bcc elemental iron by SCAN -> unit-cell volume 22.82 Å³, number of atoms in the cell 2
Al2GaP2As (P3m1) by PBE+D3(BJ) -> unit cell volume (Z = 1) 127.0 Å³
ordered CaS0.25Se0.75 (Cmmm) by PBEsol -> conventional cell volume (16 atoms) 392.3 Å³
IrPt3Si4 (Pm) by r²SCAN -> unit cell volume 118.6 Å³, number of atoms in the cell 8
SnPb4S3Se2 (I4/mmm) by LDA -> volume of the unit cell 523.8 Å³, number of formula units Z 2
silver tantalate (AgTaO3) (Pm-3m) by PET-MAD-S 1.6 (machine-learned potential) -> unit cell volume (Z = 1) 61.82 Å³, volume per atom 12.36 Å³
Hf2Mn2Ga (P4/mbm) by r²SCAN -> volume of the unit cell 171.9 Å³, number of formula units Z 2, volume per atom 17.19 Å³
Li6InN3 (P63/m) by r²SCAN -> conventional cell volume 228.8 Å³, number of formula units Z 2